| Compound | Symmetry | Method | Result |
|---|---|---|---|
| MgSiNSb | P3m1 | revPBE | unit cell volume 83.52 Å³; number of atoms in the cell 4; volume per atom 20.88 Å³ |
| alpha-Zr | - | r²SCAN | unit-cell volume (2 atoms) 47.01 Å³; volume per atom 23.50 Å³ |
| stannite-type Cu₂ZnSnS₄ | - | r²SCAN | cell volume 317.0 Å³; number of atoms in the cell 16 |
| ZrIrP | F-43m | r²SCAN | cell volume (12 atoms) 217.4 Å³ |
| PuS | R-3m | r²SCAN | unit-cell volume (hexagonal axes, 6 atoms) 133.1 Å³ |
| Ag₂SeI₄ | I4/m | optB88-vdW | volume of the conventional unit cell 499.7 Å³; number of formula units Z 2 |
| Zr₃VO₈ | Immm | PET-OMat-S (machine-learned potential) | unit-cell volume 298.0 Å³; number of atoms in the cell 24; volume per atom 12.41 Å³ |
| Hg₄InSbSe₄ | R3m | r2SCAN+rVV10 | unit cell volume (hexagonal axes) 905.4 Å³; number of formula units Z 3; volume per atom 30.18 Å³ |
| LaB8 | P6/mmm | MACE-MPA-0 (machine-learned potential) | conventional cell volume 131.8 Å³; number of formula units Z 1 |
| MgAu₄Sn | F-43m | HSE | unit cell volume 477.5 Å³; number of atoms in the cell 24 |
| Rb₃Bi₃Te₂SSe₃ | Cm | GGA-PBEsol | volume of the unit cell (Z = 2) 789.3 Å³; volume per atom 32.89 Å³ |
| Rh2InSn | P4/mmm | HSE | volume of the unit cell (4 atoms) 65.93 Å³; volume per atom 16.48 Å³ |